Computed values

Task: estimate the GAM result for a (11$\bar{2}$0)-oriented surface of KPF$_{6}$ in #148 (film thickness 7.3 Å) (remark: doubtful: it includes the strain energy of another functional's geometry).
Answer: specific surface energy 0.08 J/m^2